Computed values

Q: What does r2SCAN+U give for triclinic V₃O₂F₆ (#2)?
A: The ΔHf is -2.93 eV atom⁻¹.

Task: estimate the r²SCAN result for tetragonal Sr₂Pd₄InGa₃ (#115).
Answer: ΔHf -0.73 eV atom⁻¹

Task: estimate the RPA@r2SCAN result for tetragonal SO₂ (#141).
Answer: ΔHf 0.25 eV atom⁻¹

Q: What does DFT-LDA give for monoclinic PbTaNbO₆ (#8)?
A: The ΔHf is -2.79 eV atom⁻¹.

Q: What does r2SCAN+rVV10 give for rhombohedral UHTeBr (#160)?
A: The ΔHf is -1.06 eV atom⁻¹.

Task: estimate the r²SCAN result for tetragonal Ba₃Lu₂O₆ (#139).
Answer: ΔHf -3.31 eV atom⁻¹

Q: What does r²SCAN give for a randomly substituted solid solution of ZrₓTi₁₋ₓN (x = 0.5) (#225)?
A: The ΔHf is -1.88 eV atom⁻¹.

Q: What does r2SCAN+rVV10 give for trigonal NaTlTcBr₆ (#163)?
A: The ΔHf is -0.91 eV atom⁻¹.

Task: estimate the HSE result for TaCo4Si5 (P4/mmm).
Answer: ΔHf -0.14 eV atom⁻¹

Task: estimate the mBEEF result for tetragonal Ir₂PtPd (#123).
Answer: ΔHf 0.16 eV atom⁻¹

Q: What does GGA-PBEsol give for Sc5Hf3 (P-6m2)?
A: The ΔHf is 0.01 eV atom⁻¹.

Q: What does MACE-MPA-0 (machine-learned potential) give for tetragonal RhNi₂Sn (#123)?
A: The ΔHf is -0.23 eV atom⁻¹.

Q: What does r²SCAN give for tetragonal LaPt₂Mg₂ (#123)?
A: The ΔHf is -0.92 eV atom⁻¹.

Q: What does DFT-LDA give for monoclinic CaAsN (#11) (remark: doubtful: it includes the strain energy of another functional's geometry)?
A: The ΔHf is -0.84 eV atom⁻¹.

Q: What does r2SCAN+rVV10 give for BiAuO(SO4) (P-1)?
A: The ΔHf is -1.17 eV atom⁻¹.

Q: What does r²SCAN give for monoclinic MgAu₇Ga₂Bi₂ (#12)?
A: The ΔHf is -0.14 eV atom⁻¹.

Q: What does r2SCANh give for tetragonal Cs₂Au (#136)?
A: The ΔHf is -0.21 eV atom⁻¹.

Q: What does r²SCAN give for orthorhombic ordered SrIn₀.₂₅Ga₀.₇₅ (#25)?
A: The ΔHf is -0.48 eV atom⁻¹.

Task: estimate the DFT-LDA result for tetragonal YCoP₂ (#119).
Answer: ΔHf -1.13 eV atom⁻¹

Q: What does GGA-PBEsol give for Zr6TeSe5 (P-62m)?
A: The ΔHf is -1.31 eV atom⁻¹.

Q: What does r²SCAN give for monoclinic BaAcTcN₄ (#11)?
A: The ΔHf is -0.96 eV atom⁻¹.

Task: estimate the MACE-MPA-0 (machine-learned potential) result for monoclinic Si₂SeS₂ (#9).
Answer: ΔHf -0.31 eV atom⁻¹

Q: What does r2SCAN+rVV10 give for trigonal LaPtBiO₆ (#149)?
A: The ΔHf is -1.73 eV atom⁻¹.

Task: estimate the r²SCAN result for PbSc4Hf2O12 (P-1).
Answer: ΔHf -3.37 eV atom⁻¹